Simulation summary

HfTa₂C₃ (Pmmn) by DFT (r2SCAN) → unit cell volume 275.8 Å³, number of formula units Z 4, volume per atom 11.49 Å³